| Crystal | Space group | System | Functional | γ [mJ/(mol K²)] |
|---|---|---|---|---|
| Y₂Ni₃AlGe₄ | P4̄m2 | - | PBEsol+DMFT | 9.12 |
| MgRuIrGe | F-43m | - | PBEsol+DMFT | 3.012 |
| PtNi₄Al₅ | P4/m | - | PBEsol+DMFT | 10.33 |
| V₂MoSi | P4₂/mmc | - | PBEsol+DMFT | 6.320 |
| TiIrCo₄ | F4̄3m | +1.2% uniaxial strain along [001] | PBEsol+DMFT | 88.20 |
| D019 Ti3Sn | P63/mmc | - | PBEsol+DMFT | 14.960 |
| CrTi₂NbN₄ | C2/m | - | PBEsol+DMFT | 18.496 |
| Cr3Si-type V₃As | - | - | PBEsol+DMFT | 5.276 |
| Ni₅SiAs | P4/mmm | - | PBEsol+DMFT | 11.116 |
| Pt₅Ni₂ | I4/mmm | +1% uniaxial strain along [110] | PBEsol+DMFT | 40.964 |
| Mo₃VSe₄Te₄ | Pm | -4.5% uniaxial strain along [010] | PBEsol+DMFT | 14.77 |
| Rh₃NiPt₃ | Cmcm | - | PBEsol+DMFT | 35.553 |
| Hf₂ZrVN₂ | Pm | - | PBEsol+DMFT | 7.038 |
| NbCo₂Cu | Fm3̄m | on the lattice of NbCo2Al | PBEsol+DMFT | 5.580 |
| Zn₇Rh | Fm3̄m | - | PBEsol+DMFT | 6.080 |
| PrMo2Si2C | P4/mmm | - | PBEsol+DMFT | 7.908 |
| MoCr₄Al | F4̄3m | +0.75% uniaxial strain along [110] | PBEsol+DMFT | 10.884 |
| Ru₂As₃N | Pm | - | PBEsol+DMFT | 2.454 |
| Mo₂GaC | P6̄m2 | +2.25% shear strain between [1-100] and [11-20] | PBEsol+DMFT | 6.760 |
| Y₂Ni₂Ga | Immm | -1.5% biaxial strain in the (001) plane | PBEsol+DMFT | 8.630 |
| Ti₆In₂N | P3̄m1 | at 3 GPa | PBEsol+DMFT | 36.558 |
| PdTeI₂ | P2₁/m | - | PBEsol+DMFT | 0.624 |
| Ti₂Pd₂Sn | R3̄m | (0001) slab, 14.2 Å film | PBEsol+DMFT | 15.775 |
| Ni₅Cu | P6̄m2 | +1.5% biaxial strain in the (0001) plane | PBEsol+DMFT | 136.26 |
| VW2CN2 | C2 | at 10 GPa | PBEsol+DMFT | 5.802 |
| TiPt₈ | I4/mmm | (1 0 0) slab, 4.1 Å film | PBEsol+DMFT | 44.442 |
| PdSnSe₂ | R3̄m | - | PBEsol+DMFT | 6.512 |
| Hf₂ZrNbN₄ | P3m1 | - | PBEsol+DMFT | 7.512 |
| Zr₄Ni₈AlGaSb₂ | C2/m | - | PBEsol+DMFT | 27.92 |
| HfTa₂Mn₃ | - | slab model of the (110) surface, about 9 Å thick, with Re for the outermost Mn | PBEsol+DMFT | 13.734 |
| CoGeSi | F4̄3m | - | PBEsol+DMFT | 3.573 |
| BaNi2As2 | C2/m | - | PBEsol+DMFT | 8.995 |